First-principles data

compound & symmetry & method & cell volume V (9 atoms) [Å³] & volume per atom [Å³] \\
\hline
Ba4GeBr4 & P-43m, #215 & SCAN & 427.9 & 47.54 \\